DFT results

Q: What does r2SCAN+rVV10 give for C16H18N2Zn (No. 2)?
A: The volume of the unit cell (74 atoms) is 692.6 Å³.

Q: What does PET-OMat-S (machine-learned potential) give for Zn5S2Te3 (I-4m2)?
A: The unit cell volume is 510.7 Å³, the number of formula units Z is 2 and the volume per atom is 25.54 Å³.

Q: What does RPBE give for HfSi2O6 (No. 21)?
A: The unit cell volume is 314.5 Å³, the number of formula units Z is 2 and the volume per atom is 17.47 Å³.

Task: estimate the PET-OMAD-S (machine-learned potential) result for InGaAsP (No. 24).
Answer: volume of the unit cell 382.7 Å³ and number of formula units Z 4

Q: What does PBEsol give for CoPdNi3 (No. 160)?
A: The unit cell volume (hexagonal axes, 15 atoms) is 171.0 Å³.

Q: What does r2SCAN give for Zr2Pt3Zn (No. 166)?
A: The unit cell volume (hexagonal axes) is 306.9 Å³, the number of formula units Z is 3 and the volume per atom is 17.05 Å³.

Task: estimate the r2SCAN+U result for K2FeAlO4 (No. 82).
Answer: cell volume 241.6 Å³, number of atoms in the cell 16 and volume per atom 15.10 Å³

Task: estimate the r2SCAN result for Ti4Ni15Sb (No. 83).
Answer: unit cell volume (Z = 1) 232.6 Å³ and volume per atom 11.63 Å³

Q: What does r2SCAN give for Ca3Cu9Ga2 (No. 71)?
A: The cell volume is 479.1 Å³ and the number of formula units Z is 2.

Q: What does r2SCAN+rVV10 give for Te7O6F30 (No. 2)?
A: The volume of the unit cell (43 atoms) is 564.2 Å³ and the volume per atom is 13.12 Å³.

Q: What does PBE give for Cd8S4TeSe3 (No. 156)?
A: The conventional cell volume is 458.5 Å³ and the number of formula units Z is 1.

Q: What does r2SCAN+rVV10 give for KMnTe2 (I-4m2)?
A: The volume of the unit cell is 261.8 Å³, the number of formula units Z is 2 and the volume per atom is 32.72 Å³.

Q: What does r2SCAN give for Ba3Ti2ZrO9 (Cmmm)?
A: The unit cell volume is 404.2 Å³, the number of atoms in the cell is 30 and the volume per atom is 13.47 Å³.

Q: What does LDA give for Li5InN2Te (P4/mmm)?
A: The unit-cell volume (Z = 1) is 140.8 Å³.

Q: What does LDA give for SnGe3AsS2Cl (No. 6)?
A: The conventional cell volume is 173.8 Å³, the number of formula units Z is 1 and the volume per atom is 21.72 Å³.

Q: What does r2SCAN+D3(BJ) give for In3Se4 (No. 166)?
A: The cell volume (hexagonal axes) is 529.1 Å³, the number of atoms in the cell is 21 and the volume per atom is 25.20 Å³.